We ran r2SCAN+rVV10 on LiTlNpCl6 (space group P-31c) and found that its saturation magnetic polarisation J_s is 0.13 T.
When K8AuI3Br4 (space group R-3m) is calculated with r2SCAN+rVV10, the calculated band gap with SOC is 3.90 eV.
When FeRhO2(SO4) (space group Fddd) is calculated with r2SCAN+U+rVV10, the net magnetic moment μ is 0.00 μ_B/atom.
When Ca5Zn6 (space group Cmmm) is calculated with r²SCAN, the K_0 is 36 GPa.
We ran r2SCAN+rVV10 shifted to the HSE06 gap on (NO2)AsF6 (space group C2/m) and found that its refractive index n along [010] at λ = 589 nm is 1.41, its RI at 589 nm (26° from the c axis) is 1.42 and its RI at 589 nm (vibration direction 17° from a) is 1.69.
When Ca2AcUS6 (space group R3) is calculated with r2SCAN+rVV10, the electron density-of-states effective mass is 17 m₀, the effective density of states in the conduction band at 300 K is 1.7e+21 cm⁻³, the energy offset of the next same-spin conduction band is 0.02 eV, the DOS effective mass m*_DOS (holes) is 25 m₀, the effective valence band density of states (300 K) is 3.1e+21 cm⁻³ and the spacing between the uppermost valence band and the next one of like spin is 0.50 eV.
When SrMgInAl2 (space group Imm2) is calculated with r²SCAN, the V_zz at the Sr nucleus is 2.32 ×10²¹ V/m², the η_Q(Sr) is 0.03, the absolute value of the nuclear quadrupole coupling constant of strontium is 17.1 MHz, the highest ν_NQR(Sr) is 2.85 MHz, the V_zz at the Mg nucleus is -1.08 ×10²¹ V/m² and the η_Q(Mg) is 0.40.
When Ta2NbTe2S4 (space group P3m1) is calculated with r2SCAN+rVV10, the N(E_F) with SOC is 0.67 per eV per atom.
When non-crystalline lanthanum tantalum oxide (La0.51Ta0.49O1.99) is calculated with r2SCAN+rVV10 (remark: a learned potential made the glass), the optical relative permittivity ε_opt is 4.20 and the ε_static is 21.7.
When Nb2VSi6 (space group C222) is calculated with r²SCAN, the Im ε_inter at ħω = 0.5 eV is 31, the Im ε_inter at ħω = 0.75 eV is 13, the Im ε_inter at ħω = 1 eV is 14, the Im ε_inter at ħω = 1.25 eV is 15, the Im ε_inter at ħω = 1.5 eV is 18 and the Im ε_inter at ħω = 2 eV is 23.
We ran PET-OMAD-S (machine-learned potential) on Ba2SeTe (space group R-3m) (remark: without LO-TO splitting) and found that its highest Γ-point phonon frequency is 120 cm⁻¹.
We ran r²SCAN on Ni9Ga2Al (space group P4/mmm) and found that its resistivity × MFP, worst axis is 14.2 ×10⁻¹⁶ Ω m² and its charge-current spin polarization P_j is 4 %.